DFT results

We ran DFT-r2SCAN on Au4 Ga1 Sn5 [Immm, No. 71] and found that its states at Fermi level with spin-orbit coupling is 0.37 per eV per atom.

When ordered SnSe0.5S0.5 [R3m, No. 160] is calculated with r2SCAN+rVV10, the states at Fermi level with spin-orbit coupling is 0.04 per eV per atom.

We ran DFT-r2SCAN on Ni1 Sn4 [Ccce, No. 68] and found that its states at Fermi level with spin-orbit coupling is 0.44 per eV per atom.

We ran DFT-r2SCAN on Ag1 Ni12 Sb3 [P4/mmm, No. 123] and found that its states at Fermi level with spin-orbit coupling is 0.50 per eV per atom.

When C1 Si2 W2 Y1 [P4/mmm, No. 123] is calculated with DFT-r2SCAN, the states at Fermi level with spin-orbit coupling is 0.38 per eV per atom and the cohesive energy with spin-orbit coupling is 6.40 eV/atom.

When Au5 Mn3 [P4/mmm, No. 123] is calculated with DFT-r2SCAN, the states at Fermi level with spin-orbit coupling is 0.35 per eV per atom.

We ran DFT-r2SCAN on La2ZnSn [P4/mmm] and found that its states at Fermi level with spin-orbit coupling is 0.60 per eV per atom.

We ran r2SCAN+rVV10 on Sb1 Se2 Y4 [Cmcm, No. 63] and found that its states at Fermi level with spin-orbit coupling is 0.55 per eV per atom.

When Bi3 Pd2 Sr2 [Cmcm, No. 63] is calculated with r2SCAN+rVV10, the states at Fermi level with spin-orbit coupling is 0.39 per eV per atom.

When Ni2IrSb6 [P-31m] is calculated with DFT-r2SCAN, the states at Fermi level with spin-orbit coupling is 0.29 per eV per atom.

When Co9 Hf1 Y2 [R-3m, No. 166] is calculated with DFT-r2SCAN, the states at Fermi level with spin-orbit coupling is 1.09 per eV per atom and the cohesive energy with spin-orbit coupling is 4.73 eV/atom.

When RhPd3Pt4 [Immm] is calculated with DFT-r2SCAN, the states at Fermi level with spin-orbit coupling is 1.16 per eV per atom.

When La3Au2In3 [P-62m] is calculated with DFT-r2SCAN, the states at Fermi level with spin-orbit coupling is 0.60 per eV per atom.

We ran DFT-r2SCAN on Mn4 Pd1 Ta5 [P4/mmm, No. 123] and found that its states at Fermi level with spin-orbit coupling is 0.31 per eV per atom.

We ran DFT-r2SCAN on MgHfZn6 [Amm2] and found that its states at Fermi level with spin-orbit coupling is 0.31 per eV per atom and its cohesive energy with spin-orbit coupling is 2.22 eV/atom.

When Hf4 Mn1 Ru3 [Pmmm, No. 47] is calculated with DFT-r2SCAN, the states at Fermi level with spin-orbit coupling is 0.32 per eV per atom and the cohesive energy with spin-orbit coupling is 6.36 eV/atom.

We ran DFT-r2SCAN on Cr1 O6 Os1 Tl1 [P312, No. 149] and found that its states at Fermi level with spin-orbit coupling is 0.31 per eV per atom.

We ran r2SCAN+rVV10 on UHf2S6 [C2/m] and found that its states at Fermi level with spin-orbit coupling is 0.29 per eV per atom.

We ran DFT-r2SCAN on TiAu6Al2 [Fmmm] and found that its states at Fermi level with spin-orbit coupling is 0.24 per eV per atom.

When Co1 Ni1 Sn6 [C2/m, No. 12] is calculated with DFT-r2SCAN, the states at Fermi level with spin-orbit coupling is 0.34 per eV per atom.

When Hf1 S2 Sn1 [R-3m, No. 166] is calculated with DFT-r2SCAN, the states at Fermi level with spin-orbit coupling is 0.46 per eV per atom.

We ran r2SCAN+rVV10 on Se1 Sn1 Y2 [I4_1/amd, No. 141] and found that its states at Fermi level with spin-orbit coupling is 0.17 per eV per atom.

We ran DFT-r2SCAN on C3 Ga3 Sc4 W2 [C2/c, No. 15] and found that its states at Fermi level with spin-orbit coupling is 0.37 per eV per atom.

When Au3 Mg2 Sr1 [Cmcm, No. 63] is calculated with DFT-r2SCAN, the states at Fermi level with spin-orbit coupling is 0.40 per eV per atom.